Computed values

Compound  Symmetry  Method  Result
Cu4ZnCdAl2Te8  Amm2  DFT-r2SCAN  unit cell volume (32 atoms) 889.7 Å³
SrO2  Cmcm, #63  r2SCAN0  unit cell volume (12 atoms) 205.7 Å³
Li3PS4  I-42m  PET-OMat-S (machine-learned potential)  unit cell volume (Z = 2) 317.0 Å³
Na3AsP2H18  P-3m1  DFT-PBE  unit cell volume 222.5 Å³; number of atoms in the cell 24
Ac2Ba2O4IBr  Amm2, #38  MACE-MPA-0 (machine-learned potential)  unit cell volume 545.1 Å³; number of formula units Z 2
PbCdEu  P6_3mc, #186  DFT-r2SCAN  unit cell volume 174.2 Å³; number of formula units Z 2
BaYF5  Immm  DFT-HSE06  unit cell volume (14 atoms) 304.3 Å³
Ni3TeO6  R3, #146  DFT-PBEsol  unit cell volume (hexagonal axes) 305.0 Å³; number of atoms in the cell 30
AuLiF4  C2/c, #15  DFT-r2SCAN  unit cell volume (24 atoms) 320.6 Å³; volume per atom 13.36 Å³
Hg2Cd3Se2Te3  R3m, #160  AM05  unit cell volume (hexagonal axes) 975.1 Å³; number of atoms in the cell 30
PbSiC2  P3m1, #156  DFT (LDA)  unit cell volume (4 atoms) 54.91 Å³
LiNaCs2Te2  P-4m2, #115  PBEsol+D3(BJ)  unit cell volume 205.8 Å³; number of atoms in the cell 6
tetragonal tungsten bronze Nb5LaK2O15  P4/mbm, #127  DFT-PBEsol  unit cell volume 619.4 Å³; number of formula units Z 2
CoMnB  Ima2, #46  DFT-PBEsol  unit cell volume (Z = 4) 102.9 Å³; volume per atom 8.572 Å³
rutile IrO2  -  vdW-DF2  unit cell volume (6 atoms) 69.66 Å³
Ir3InBa4O12  C2/m, #12  DFT-r2SCAN  unit cell volume 570.8 Å³; number of formula units Z 2
ZrHfAs  Pnma, #62  DFT-r2SCAN  unit cell volume 234.6 Å³; number of formula units Z 4
AlGa6AsSb6  Imm2, #44  DFT-PBEsol  unit cell volume 775.0 Å³; number of formula units Z 2
CuRh2Hf  P4/mmm, #123  optPBE-vdW  unit cell volume 60.15 Å³; number of formula units Z 1
Cu3Y3CdMg2  Amm2, #38  DFT-PBEsol  unit cell volume (Z = 2) 367.1 Å³
W3RhP2  Pmmn  r2SCAN+rVV10  unit cell volume 349.7 Å³; number of atoms in the cell 24
CO2  P4_2/mnm, #136  SevenNet-0+D3(BJ) (machine-learned potential)  unit cell volume (6 atoms) 86.30 Å³
TaP  I41md  WC  unit cell volume (Z = 4) 124.7 Å³
YbTm2Se4  Pnma, #62  r2SCAN+rVV10  unit cell volume 704.2 Å³; number of formula units Z 4